First-principles data

Crystal  Method  Work per unit area to separate the interface into two free surfaces [J/m2]  Shortest film–substrate distance [angstrom]  Contact potential difference Φ(Pt) − Φ(Co₂Al₉) [eV]
monoclinic Co₂Al₉ (101) covered by face-centered cubic Pt (111), fit 2  r2SCAN+rVV10  4.40  2.35  1.69